DFT results

half-Heusler ScNiSb (F-43m) was studied in WC, where its volume of the conventional unit cell (12 atoms) equals 220.5 Å³.
CaRu2Sb3 (Cmcm) was studied in r2SCAN, where its cell volume V equals 518.2 Å³ and its number of formula units Z equals 4.
Ti₂SSe₃ (Pm) was studied in HSE06+D3(BJ), where its unit cell volume equals 118.1 Å³ and its number of formula units Z equals 1.
Within SevenNet-l3i5+D3(BJ) (machine-learned potential), Li₂Rb₃I₅ (Immm) is found to have a unit cell volume of 742.1 Å³ and a number of formula units Z of 2.